Simulation summary

Sc$_{2}$Ag (I4/mmm, #139) was studied in r2SCAN, where its width of hyperbolic range equals 0.00 eV and its mean interband ε2 from 800 to 2500 nm equals 24.

Within r2SCAN, Ba$_{2}$Mg$_{6}$PdGa (R-3m, #166) is found to have a width of hyperbolic range of 0.00 eV and a mean interband ε2 from 800 to 2500 nm of 36.

Within r2SCAN, Mg3Zn4Al2 (C2/m) is found to have a width of hyperbolic range of 0.00 eV and a mean interband ε2 from 800 to 2500 nm of 47.

Within r2SCAN, ZnGa6Al12 (R-3) is found to have a width of hyperbolic range of 0.00 eV and a mean interband ε2 from 800 to 2500 nm of 131.

Sc4AuS2 (Cmcm) was studied in r2SCAN, where its width of hyperbolic range equals 0.00 eV and its mean interband ε2 from 800 to 2500 nm equals 28.

Within r2SCAN, Au4Ga3Sn (Pmm2) is found to have a width of hyperbolic range of 0.00 eV and a mean interband ε2 from 800 to 2500 nm of 68.

La4Sb2PTe (P2/m) was studied in r²SCAN+rVV10, where its width of hyperbolic range equals 0.00 eV and its mean interband ε2 from 800 to 2500 nm equals 2.0.

Mg15In4Sn (P4/mmm) was studied in r2SCAN, where its width of hyperbolic range equals 0.00 eV and its mean interband ε2 from 800 to 2500 nm equals 41.